Calculations on CdZn2S3 (I-4m2) with PBE+D3(BJ) yield a volume of the unit cell (12 atoms) of 256.5 Å³ and a volume per atom of 21.38 Å³.
With r2SCAN, we obtain for SrCaLa2Rh (P4/mmm) a volume of the conventional unit cell (Z = 1) of 189.7 Å³.
With r2SCAN, we obtain for CrNi14Pt (P4/mmm) a volume of the conventional unit cell of 177.1 Å³ and a number of atoms in the cell of 16.
Calculations on PtGaAl (Pnma) with r2SCAN yield a unit cell volume of 188.3 Å³ and a number of formula units Z of 4.